Simulation summary

crystal  space group  theory  result
Ga2Se2S  Cm  r2SCAN  unit cell volume 527.8 Å³; number of formula units Z 4
GaAcO3  Imma  r2SCAN  unit cell volume 246.2 Å³; number of atoms in the cell 20
Sc2Se3  R-3m  LDA  unit cell volume (hexagonal axes) 337.3 Å³; number of formula units Z 3
LuPdGe  P-62m  r2SCAN  unit cell volume 164.7 Å³; number of formula units Z 3
Cu3AgTi2  P3m1  r2SCAN  unit cell volume (Z = 1) 86.18 Å³; volume per atom 14.36 Å³
RuNb  P4/mmm  LDA  unit cell volume (2 atoms) 30.21 Å³
Na2PdAg3  R-3m  PBE  unit cell volume (hexagonal axes, 18 atoms) 372.1 Å³
GaRu2Y2  Immm  SevenNet-0 (machine-learned potential)  unit cell volume 205.1 Å³; number of formula units Z 2; volume per atom 20.51 Å³
RbCs2I3Br6  C2/m  PBEsol  unit cell volume 909.7 Å³; number of atoms in the cell 24
HfFeMnN3  C2/m  r2SCAN  unit cell volume (24 atoms) 259.0 Å³; volume per atom 10.79 Å³
Ca2AgSc2Ge2O8(AsO4)  I41/acd  r2SCAN  unit cell volume (Z = 8) 1986 Å³
ScLiN2Br2  P21/c  PBE  unit cell volume 287.0 Å³; number of atoms in the cell 12
WReS3Se  P3m1  LDA  unit cell volume (Z = 1) 104.1 Å³
Ga3Al2P5  Imm2  GFN1-xTB (tight binding)  unit cell volume 441.2 Å³; number of formula units Z 2; volume per atom 22.06 Å³
Sn3Sb2  Pn-3m  PBEsol  unit cell volume 351.5 Å³; number of atoms in the cell 10
Al3NiCeSi  Cm  PBEsol  unit cell volume 400.8 Å³; number of atoms in the cell 24
Ru2CaGeAs  I4mm  r²SCAN+SOC  unit cell volume (10 atoms) 179.8 Å³; volume per atom 17.98 Å³
hexagonal GaYO3  P63cm  r2SCAN  unit cell volume (30 atoms) 368.7 Å³
CoNi2PdSi8  Pmm2  r2SCAN  unit cell volume 161.7 Å³; number of formula units Z 1
Ga6Ir4Ba  P-6m2  r2SCAN  unit cell volume (Z = 1) 189.9 Å³
PbSiGe6  I-4  GFN1-xTB (tight binding)  unit cell volume 411.3 Å³; number of formula units Z 2
Zn3SeTe2  P3m1  r2SCAN  unit cell volume (Z = 1) 159.6 Å³; volume per atom 26.60 Å³
Co3Ge2  R-3m  r2SCAN  unit cell volume (hexagonal axes, 30 atoms) 389.4 Å³
W3Re  Pm-3n  PBE  unit cell volume 126.7 Å³; number of atoms in the cell 8